Calculated properties

1. K₂NaV₃F₁₂ in No. 166: PBE+U unit cell volume (hexagonal axes) 892.6 Å³, number of atoms in the cell 54
2. NbWRh₃Co₃ in No. 115: PBE unit-cell volume 106.1 Å³, number of atoms in the cell 8